First-principles data

LiRuO2 (space group Pnnm, #58) | r2SCAN, with independent particles | thin-film extinction coefficient (k) at λ = 248 nm: 0.67 | film refractive index at 248 nm: 2.24
YRhSi (space group Pnma, #62) | r2SCAN, with independent particles | thin-film extinction coefficient (k) at λ = 248 nm: 1.79 | film refractive index at 248 nm: 2.10